* trigonal molybdenum manganese gallium nitride (MoMnGaN) [P-3m1]: r²SCAN bulk modulus B_0 160 GPa